DFT results

BaCuScTe3 (Cmcm) / r2SCAN+rVV10 shifted to the HSE06 gap / refractive index at long wavelengths: 3.00 / electronic permittivity: 9.03 / refractive index at 589 nm: 3.67 / birefringence at long wavelengths: 0.200 / birefringence at 589 nm: 0.803 / onset of direct absorption at 1 per μm: 1.28 eV
Na3ScSb2S6 (C2/m, No. 12) / r2SCAN shifted to the HSE06 gap / refractive index at long wavelengths: 2.88 / electronic permittivity: 8.28 / refractive index at 589 nm: 3.40 / birefringence at long wavelengths: 0.425 / birefringence at 589 nm: 0.817 / onset of direct absorption at 1 per μm: 2.50 eV
CaGa2I6 (R3, No. 146) / r2SCAN+rVV10 shifted to the HSE06 gap / refractive index at long wavelengths: 2.11 / electronic permittivity: 4.45 / refractive index at 589 nm: 2.21 / birefringence at long wavelengths: 0.078 / birefringence at 589 nm: 0.060 / Abbe number: 14
Sr2PbNiO5 (Cmc21) / r2SCAN+U shifted to the HSE06 gap / refractive index at long wavelengths: 2.13 / electronic permittivity: 4.52 / refractive index at 589 nm: 2.24 / birefringence at long wavelengths: 0.160 / birefringence at 589 nm: 0.300 / onset of direct absorption at 1 per μm: 1.82 eV
C14H32N2O8P2 (P-1) / r2SCAN+rVV10 shifted to the HSE06 gap / refractive index at long wavelengths: 1.62 / electronic permittivity: 2.63 / refractive index at 589 nm: 1.64 / birefringence at long wavelengths: 0.098 / birefringence at 589 nm: 0.106 / Abbe number: 46
LiAu2F8 (C2/m, No. 12) / r2SCAN+rVV10 shifted to the HSE06 gap / refractive index at long wavelengths: 2.73 / electronic permittivity: 7.45 / birefringence at long wavelengths: 1.069 / birefringence at 589 nm: 0.946 / onset of direct absorption at 1 per μm: 1.01 eV / theoretical onset above band gap: 0.00 eV
Ag2Nb2(P2O7)3 (P63/m, No. 176) / r2SCAN shifted to the HSE06 gap / refractive index at long wavelengths: 1.77 / electronic permittivity: 3.15 / refractive index at 589 nm: 1.86 / birefringence at long wavelengths: 0.056 / birefringence at 589 nm: 0.078 / onset of direct absorption at 1 per μm: 2.75 eV
NaCoHfS3 (P21/m, No. 11) / r2SCAN shifted to the HSE06 gap / refractive index at long wavelengths: 3.00 / electronic permittivity: 9.02 / refractive index at 589 nm: 2.49 / birefringence at long wavelengths: 0.972 / birefringence at 589 nm: 0.607 / onset of direct absorption at 1 per μm: 1.20 eV
potassium pentafluoroantimonate(III) (P21/c, No. 14) / r2SCAN shifted to the HSE06 gap / refractive index at long wavelengths: 1.54 / electronic permittivity: 2.38 / refractive index at 589 nm: 1.56 / birefringence at long wavelengths: 0.060 / birefringence at 589 nm: 0.067 / Abbe number: 42
GaAlCrF6 (C2, No. 5) / r2SCAN+U shifted to the HSE06 gap / refractive index at long wavelengths: 1.50 / electronic permittivity: 2.26 / refractive index at 589 nm: 1.52 / birefringence at long wavelengths: 0.009 / birefringence at 589 nm: 0.010 / Abbe number: 45
C28H40Cl4N2Nb (P1, No. 1) / r2SCAN+rVV10 shifted to the HSE06 gap / refractive index at long wavelengths: 1.79 / electronic permittivity: 3.20 / refractive index at 589 nm: 1.90 / birefringence at long wavelengths: 0.074 / birefringence at 589 nm: 0.135 / onset of direct absorption at 1 per μm: 2.38 eV
CaMnSnBr6 (P-31c) / r2SCAN+U+rVV10 shifted to the HSE06 gap / refractive index at long wavelengths: 2.07 / electronic permittivity: 4.29 / refractive index at 589 nm: 2.17 / birefringence at long wavelengths: 0.016 / birefringence at 589 nm: 0.016 / Abbe number: 14
CuPS3 (P42/mnm, No. 136) / r2SCAN shifted to the HSE06 gap / refractive index at long wavelengths: 2.51 / electronic permittivity: 6.28 / refractive index at 589 nm: 2.75 / birefringence at long wavelengths: 0.239 / birefringence at 589 nm: 0.359 / onset of direct absorption at 1 per μm: 2.55 eV
Ra3Tc2O8 (R-3m, No. 166) / r2SCAN shifted to the HSE06 gap / refractive index at long wavelengths: 2.02 / electronic permittivity: 4.09 / refractive index at 589 nm: 2.10 / birefringence at long wavelengths: 0.030 / birefringence at 589 nm: 0.032 / Abbe number: 12
silver astatide (F-43m, No. 216) / r2SCAN shifted to the HSE06 gap + SOC / refractive index at long wavelengths: 2.65 / electronic permittivity: 7.01 / refractive index at 589 nm: 2.52 / onset of direct absorption at 1 per μm: 0.71 eV / theoretical onset above band gap: 0.00 eV / onset of direct absorption at 10 per μm: 2.45 eV
Na3WO4Cl (P4/nmm, No. 129) / r2SCAN shifted to the HSE06 gap / refractive index at long wavelengths: 1.69 / electronic permittivity: 2.84 / refractive index at 589 nm: 1.71 / birefringence at long wavelengths: 0.024 / birefringence at 589 nm: 0.025 / Abbe number: 42
PuO2(O2)·4H2O (C2/c, No. 15) / r2SCAN+rVV10 shifted to the HSE06 gap / refractive index at long wavelengths: 1.74 / electronic permittivity: 3.03 / refractive index at 589 nm: 1.80 / birefringence at long wavelengths: 0.205 / birefringence at 589 nm: 0.305 / Abbe number: 9.8
Li4SrAs2 (R-3m, No. 166) / r2SCAN shifted to the HSE06 gap / refractive index at long wavelengths: 2.70 / electronic permittivity: 7.27 / refractive index at 589 nm: 3.16 / birefringence at long wavelengths: 0.140 / birefringence at 589 nm: 0.301 / onset of direct absorption at 1 per μm: 2.42 eV
Bi7Ru3O18 (Cm, No. 8) / r2SCAN shifted to the HSE06 gap / refractive index at long wavelengths: 2.96 / electronic permittivity: 8.75 / refractive index at 589 nm: 3.68 / birefringence at long wavelengths: 0.172 / birefringence at 589 nm: 0.650 / onset of direct absorption at 1 per μm: 1.57 eV
KNdSiSe4 (P21, No. 4) / r2SCAN+rVV10 shifted to the HSE06 gap / refractive index at long wavelengths: 2.33 / electronic permittivity: 5.42 / refractive index at 589 nm: 2.46 / birefringence at long wavelengths: 0.096 / birefringence at 589 nm: 0.127 / Abbe number: 13